With DFT (PBE), we obtain for Cu2ScInW4O16 (C2) a unit cell volume of 569.2 Å³, a number of formula units Z of 2 and a volume per atom of 11.86 Å³. With r2SCAN meta-GGA, we obtain for Sr2Ca2MgCdP4 (Cm) a conventional cell volume of 500.3 Å³, a number of atoms in the cell of 20 and a volume per atom of 25.02 Å³. With r2SCAN meta-GGA, we obtain for CMo2Zn (R-3m, rhombohedral) a unit cell volume (hexagonal axes, 12 atoms) of 159.4 Å³. With DFT (PBEsol), we obtain for W3Si5C8 (P3m1) a cell volume V (Z = 1) of 180.1 Å³. Calculations on Tl3AsSe2S (Cm) with r2SCAN meta-GGA yield a conventional cell volume (14 atoms) of 411.7 Å³. With HSEsol, we obtain for AgCCo3 (Pm-3m, cubic) (remark: doubtful) a unit cell volume of 56.67 Å³ and a number of formula units Z of 1. With r2SCAN meta-GGA, we obtain for Ga2Li3 (R-3m, rhombohedral) a unit cell volume (hexagonal axes) of 223.9 Å³ and a number of atoms in the cell of 15. With r2SCAN meta-GGA, we obtain for GeSb2Se2Te2 (R-3m, rhombohedral) a unit cell volume (hexagonal axes, Z = 3) of 573.0 Å³. Calculations on orthorhombic magnesium metasilicate perovskite with r²SCAN+rVV10 yield a cell volume of 161.7 Å³ and a number of formula units Z of 4. With MACE-MPA-0 (machine-learned potential), we obtain for HfNiSi2 (Pmn2_1, orthorhombic) a unit cell volume of 112.2 Å³ and a number of atoms in the cell of 8. With r²SCAN+rVV10, we obtain for Ga3Zr5 (P6_3/mcm, hexagonal) a cell volume V of 324.0 Å³ and a number of formula units Z of 2. With r2SCAN meta-GGA, we obtain for lutetium oxychloride (R-3m, rhombohedral) a unit cell volume (hexagonal axes, Z = 6) of 339.1 Å³ and a volume per atom of 18.84 Å³. With vdW-DF-C09, we obtain for CuGaSe4Zn2 (Amm2, orthorhombic) a unit-cell volume of 365.6 Å³ and a number of formula units Z of 2. Calculations on SrAu2Ga (R-3m) with mBEEF yield a cell volume (hexagonal axes, 12 atoms) of 284.3 Å³. With DFT-LDA, we obtain for MgPtScZn (P4mm, tetragonal) a unit cell volume of 65.84 Å³ and a number of formula units Z of 1. With DFT (PBEsol), we obtain for CdK2P2Zn (P-6m2, hexagonal) a unit cell volume of 154.0 Å³, a number of formula units Z of 1 and a volume per atom of 25.66 Å³.